PBEsol+D3(BJ) gives tetragonal MgRbSb (P4/nmm) a unit-cell volume (Z = 2) of 187.9 Å³. rev-vdW-DF2 gives rhombohedral MoNbS4 (R3m) a unit cell volume (hexagonal axes) of 331.0 Å³ and a number of formula units Z of 3. r2SCAN+U predicts that LaCrTeO6 (P-31c) has a cell volume (18 atoms) of 241.6 Å³ and a volume per atom of 13.42 Å³. r2SCANh predicts that monoclinic Mn2HgCuO6 (C2/m) has a cell volume of 285.2 Å³, a number of formula units Z of 2 and a volume per atom of 14.26 Å³. r2SCAN+rVV10 gives PtGaSe3 (P-3m1) a unit-cell volume of 227.6 Å³ and a number of formula units Z of 2. DFT-r2SCAN gives cubic FeCr2V (F-43m) a volume of the unit cell of 207.7 Å³, a number of formula units Z of 4 and a volume per atom of 12.98 Å³. DFT-r2SCAN predicts that cubic K3TeO4F (P-43m) has a cell volume V of 181.5 Å³ and a number of formula units Z of 1. DFT-HSE06 predicts that trigonal IrAgTl2Cl6 (P-3m1) has a unit cell volume (10 atoms) of 296.3 Å³. PET-MAD-S 1.6 (machine-learned potential) gives orthorhombic WNbO4 (Cmmm) a unit cell volume (12 atoms) of 136.3 Å³. DFT-HSE06 gives monoclinic Ag3P11 (Cm) a unit cell volume (28 atoms) of 577.1 Å³ and a volume per atom of 20.61 Å³. MACE-MPA-0 (machine-learned potential) predicts that orthorhombic CuAg2AsS4 (Fmm2) has a cell volume (Z = 4) of 691.9 Å³ and a volume per atom of 21.62 Å³. DFT-PBEsol gives rhombohedral NiCoMo2Si2 (R-3m) a conventional cell volume (hexagonal axes) of 255.9 Å³, a number of formula units Z of 3 and a volume per atom of 14.21 Å³. AM05 predicts that tetragonal MoNbN (P4/nmm) has a volume of the conventional unit cell (Z = 2) of 72.68 Å³. PET-OMat-S (machine-learned potential) predicts that monoclinic Al2InAs3 (Cc) has a unit cell volume (Z = 4) of 608.0 Å³. DFT-PBE gives cubic Sn3As2 (Pn-3m) a unit cell volume (10 atoms) of 322.2 Å³. DFT-HSE06 gives tetragonal Mo5W2Ta (I4/mmm) a volume of the unit cell (Z = 2) of 252.6 Å³.